Calculated properties

| formula | space group | method | cell volume V (20 atoms) [Å³] | volume per atom [Å³] |
|---|---|---|---|---|
| monoclinic SrTeO<sub>3</sub> | P2<sub>1</sub>/c | DFT (r2SCAN) | 343.6 | 17.18 |